Simulation summary

With LDA, we obtain for a neutral P vacancy (VP) in Cu<sub>3</sub>Na<sub>2</sub>KP<sub>2</sub> (space group No. 166) (32-atom simulation cell, with respect to the elemental phases) (remark: doubtful: it includes the strain energy of another functional's geometry) a defect formation energy of 3.06 eV.
Calculations on PdF2-type nickelous fluoride with r²SCAN+U yield a calculated least direct gap of 4.68 eV. As measured, NiF2 (P42/mnm) has a band gap of 9.0 eV.
With r2SCAN, we obtain for Y<sub>3</sub>CaSi<sub>8</sub> (space group No. 115) a bulk modulus of 82 GPa.
With r2SCAN, we obtain for Zn<sub>2</sub>PN<sub>3</sub> (space group No. 36) (uniaxial strain ∥ [100]: -2%) (remark: without LO-TO splitting) a top optical phonon of 1005 cm-1.
Calculations on Si<sub>2</sub>N<sub>2</sub>O(110)/orthorhombic BiVO<sub>4</sub>(010) with r²SCAN+rVV10 yield a work of separation of 2.13 J/m², a shortest distance across of 1.66 Å and an interface dipole of 0.02 eV.
Calculations on Zr<sub>8</sub>C<sub>4</sub>O<sub>3</sub> (space group No. 166) with r2SCAN yield a logarithmic mean energy of the phonons that couple in r2SCAN of 30.0 meV, a London penetration depth without defects in r2SCAN of 72 nm, a coherence length without defects in r2SCAN of 887 nm and a product of λ and the phonons' mean square energy in r2SCAN of 579 meV².
With HSE06, we obtain for holes in TbAsO4 (space group I41/amd) a Seebeck coefficient at 900 K (doping 1e+18 per cm³) of 874 μV/K, a Seebeck coefficient at 900 K (doping 1e+19 per cm³) of 676 μV/K, a Seebeck coefficient at 900 K (doping 1e+20 per cm³) of 478 μV/K and a Seebeck coefficient at 900 K (doping 1e+21 per cm³) of 280 μV/K.
With r²SCAN with HSE06 band edges, we obtain for a Rb vacancy (VRb) in RbZn<sub>2</sub>HP<sub>2</sub>O<sub>8</sub> (space group No. 2) (optimal growth conditions for forming the defect) (remark: further charges may be stable) a formation energy with Fermi level at valence band top (charge 0) of 1.68 eV and a formation energy with Fermi level at valence band top (charge -1) of 3.31 eV.
Calculations on ZnRhMg (space group No. 139) with r2SCAN yield an energy of formation of -0.35 eV/atom.
With r2SCAN, we obtain for rock-salt magnesium monoxide a rms displacement along one axis at 298 K (Mg) of 0.062 Å and a rms displacement along one axis at 298 K (O) of 0.062 Å.
Calculations on a defect pair of N incorporated on the As sublattice and Cu incorporated on the Ga sublattice (NAs–CuGa) in zinc-blende gallium monoarsenide (space group No. 216) with r2SCAN yield a lowest energy found relative to the nearest pair (charge -2, 4.7 Å apart) of 0.24 eV.
Calculations on AcNa<sub>2</sub>KBr<sub>6</sub> (space group No. 146) with r²SCAN+rVV10 yield an electrons per atom (filled shells, K 3p) of 6.0, a band centre from the valence band top (filled shells, K 3p) of -11.42 eV, an electrons per atom (filled shells, Ac 6d) of 1.6, an electrons per atom (filled shells, Ac 5f) of 0.4, a band centre from the valence band top (filled shells, Ac 5f) of -0.64 eV and an electrons per atom (filled shells, Br 4p) of 5.5.
Calculations on Ga<sub>3</sub>InAs<sub>3</sub>N (space group No. 6) with PBEsol (remark: without LO-TO splitting) yield a top optical phonon of 554 cm-1.
With PET-OMAD-S (machine-learned potential), we obtain for SnTi<sub>3</sub> (space group No. 223) a bulk modulus of 110 GPa.
Calculations on CdMg<sub>3</sub>O<sub>4</sub> (space group No. 166) with MACE-MPA-0 (machine-learned potential) yield a lowest optical phonon at the zone centre (negative if imaginary) of 102.7 cm⁻¹.
With HSE06, we obtain for C<sub>22</sub>H<sub>36</sub>F<sub>8</sub>I<sub>2</sub>N<sub>2</sub>O<sub>2</sub> (space group No. 2) a calculated least direct gap of 3.08 eV and a calculated band gap with spin-orbit coupling of 3.05 eV.
Calculations on CdMg<sub>3</sub>S<sub>4</sub> (space group No. 215) with r2SCAN yield a lattice thermal conductivity along a at 300 K by the Boltzmann equation in r2SCAN of 12.88 W/(m K), a lattice thermal conductivity along b at 300 K by the Boltzmann equation in r2SCAN of 12.88 W/(m K), a lattice thermal conductivity along c at 300 K by the Boltzmann equation in r2SCAN of 12.88 W/(m K), a free path beyond which half of the heat is carried at 300 K by the Boltzmann equation in r2SCAN of 94.1 nm, a mean lattice thermal conductivity with one isotope of each element at 300 K by the Boltzmann equation in r2SCAN of 13.31 W/(m K) and a share of the heat-carrying phonons' scattering that is by four-phonon collisions at 300 K by the Boltzmann equation in r2SCAN of 10.4 %.
With r2SCAN, we obtain for VCrCoGa (space group F-43m) a plasma frequency of 2.86 eV, a rms Fermi velocity of 1.84 ×10⁵ m/s, a resistivity times mean free path of 13.2 ×10⁻¹⁶ Ω m² and a spin polarisation of current of -92 %.
Calculations on C<sub>12</sub>H<sub>12</sub>BF<sub>2</sub>N<sub>3</sub>O (space group No. 2) with r²SCAN+rVV10 yield a mean Bader charge (C) of 0.33 e, a mean Bader charge (H) of 0.07 e, a mean Bader charge (B) of 2.45 e, a mean Bader charge (O) of -1.36 e, a mean Bader charge (N) of -1.37 e and a mean Bader charge (F) of -0.86 e.
Calculations on Cd<sub>3</sub>Mg<sub>2</sub>TeS<sub>4</sub> (space group No. 119) with r²SCAN+rVV10 yield a rms displacement at 298 K (S, c) of 0.121 Å and a rms displacement at 298 K (S, perpendicular to c) of 0.111 Å.
With r²SCANh, we obtain for Ti<sub>2</sub>CaO<sub>4</sub> (space group No. 88) a calculated band gap of 1.70 eV.
With r2SCAN, we obtain for IrRu<sub>2</sub>YC (space group No. 123) (remark: metallic, and in good metals electrons carry most of the heat) a bulk over shear modulus of 1.75, a longitudinal sound speed of 6.06 km/s, a transverse sound speed of 3.45 km/s, a mean sound speed of 3.84 km/s, a Debye temperature of 471 K and a minimum lattice thermal conductivity of 1.2 W/(m K).
With r2SCAN, we obtain for AuPt<sub>2</sub>Sc (space group No. 139) a field gradient Vzz (Sc) of -2.18 ×10²¹ V/m², a field gradient's asymmetry (Sc) of 0.00, a quadrupole coupling size (Sc) of 11.6 MHz and a highest NQR line (Sc) of 2.49 MHz.
With PBEsol+DMFT, we obtain for Au<sub>2</sub>V (space group No. 63) a largest lasting moment of a d shell in the paramagnet of 2.306 μB and a largest instantaneous moment of a d shell of 2.783 μB.
With r²SCAN+rVV10, we obtain for Ac4NiRhBr2 (space group P2/m) a volume of 32.5 Å³/atom.
Calculations on ZnPbRb<sub>2</sub>F<sub>6</sub> (space group No. 225) with HSE06 yield a calculated least direct gap of 6.30 eV, a calculated band gap with spin-orbit coupling of 5.08 eV and a calculated least direct gap with spin-orbit coupling of 5.55 eV.
With r2SCAN, we obtain for PbNaK<sub>2</sub>F<sub>6</sub> (space group No. 14) a volume of 16.8 Å³/atom.
Calculations on a neutral Al vacancy in monoclinic GaAlO3 (space group C2/m) (Al-rich) with r2SCAN yield a unrelaxed formation energy of 14.44 eV and a change of net moment of 3 μB.
With r2SCAN, we obtain for a defect pair of Y incorporated on the Zr sublattice and Ge incorporated on the Zr sublattice (YZr–GeZr) in baddeleyite (zirconium(IV) oxide) a metastable transition level above valence band (-1/-2) of 3.55 eV and a metastable transition level above valence band (-2/-3) of 3.04 eV.
Calculations on a HfS<sub>2</sub>/BiTeCl van der Waals heterostructure with HSE06 with r²SCAN's spin-orbit shift yield a calculated upper sheet's gap of 2.01 eV.
With HSE06 + SOC, we obtain for free holes in Na<sub>2</sub>PdSe<sub>2</sub>O<sub>8</sub> (space group No. 2) (remark: The holes are so heavy that they may hop rather than move in bands, which the calculation assumes) a highest power factor over relaxation time (300 K) of 3.7 ×10¹⁰ W/(m K² s), a highest power factor over relaxation time (600 K) of 2.3 ×10¹⁰ W/(m K² s) and a highest power factor over relaxation time (900 K) of 1.9 ×10¹⁰ W/(m K² s).
Calculations on Ni substituting for Mn in MnRh2Al (space group Fm-3m) (1 in 8) with PET-OMat-S (machine-learned potential) yield a substitution energy of 0.88 eV.